At the SCAN level, V2MoRu in #225 shows a cell volume of 219.0 Å³, a number of atoms in the cell of 16 and a volume per atom of 13.69 Å³.

At the r2SCAN level, indium(III) antimonide (InSb) in #53 shows a conventional cell volume of 450.6 Å³ and a number of formula units Z of 8.

According to GFN1-xTB (tight binding), VMo3S8 in #44 (remark: doubtful: it relaxed to a cell whose proportions differ from the given one's by over 8%) has a unit cell volume (24 atoms) of 412.0 Å³.

According to r2SCAN, BaMg3 in P63/mmc has a cell volume V (8 atoms) of 275.1 Å³.

At the PET-OMat-S (machine-learned potential) level, HgMoNiIr in I4/mmm shows a unit-cell volume (Z = 4) of 247.5 Å³.

At the r2SCAN+U level, Na2NiSnO4 in #12 shows a cell volume V (96 atoms) of 1076 Å³.

At the r2SCAN level, ScRh5Ga4 in #123 shows a unit-cell volume of 141.0 Å³ and a number of atoms in the cell of 10.

At the PBEsol level, Ta2Si in P-3m1 shows a unit cell volume of 51.49 Å³ and a number of atoms in the cell of 3.